Simulation summary

r2SCAN+rVV10 run on Sc2BiTe (Pbcm) finished: bulk modulus = 67 GPa